Formula & Symmetry & System & Method & Result \\
\hline
Fe1 P1 S1 & Pmn2$_{1}$ & - & r2SCAN & d(log moment)/d(log volume) 1.63; inverse volume compressibility 143 GPa \\
B6 Ga1 O18 Sc1 Sr6 & R$\bar{3}$ & - & r2SCAN & Sr RMS displacement per axis at 0 K 0.040 Å; Sc RMS displacement per axis at 0 K 0.041 Å; Ga RMS displacement per axis at 0 K 0.036 Å; B RMS displacement per axis at 0 K 0.052 Å; O RMS displacement per axis at 0 K 0.058 Å \\
Al1 Fe4 Hf1 & F$\bar{4}$3m & all spins aligned parallel & PBEsol+SOC & density of states N(E) averaged over approximately E$_{F}$ ± 0.2 eV 0.718 states/eV per atom; largest single-site spin moment (m$_{max}$) 1.527 Bohr magnetons; magnitude of the largest atomic orbital magnetic moment 0.047 Bohr magnetons \\
Ag1 K2 Se4 V1 & Fddd & - & r2SCAN+rVV10 & hydrostatic pressure coefficient of the energy gap -3.2 meV/GPa; computed volume deformation potential of the band gap a$_{V}$ 0.07 eV; computed a$_{V}$ (lowest direct gap) 0.27 eV; inverse volume compressibility 21.2 GPa \\